First-principles data

We ran LDA on CuCoRhF6 (P312, #149) and found that its magnetic moment per atom is 0.33 μB/atom. When the (1 0 0) surface of Zr2CuSb3 (P-4m2, #115) (terminated by a half layer of ZrSb2, with ZrCuSb beneath) is calculated with r2SCAN, the tensile surface stress τ averaged over in-plane directions is -1.3 N/m. When Rb2(PF6)Cl (C2/m, #12) is calculated with r2SCAN, the hole effective mass mh* at 2° from [100] is 30 mₑ and the b-axis hole mass mh,b is 38 mₑ. When La(SO4)Cl (P21/c) (at 300 K) is calculated with r2SCAN, the frequency at 50% cumulative lattice thermal conductivity for 100 nm grains is 60 cm⁻¹ and the frequency at 90% cumulative lattice thermal conductivity for 100 nm grains is 226 cm⁻¹.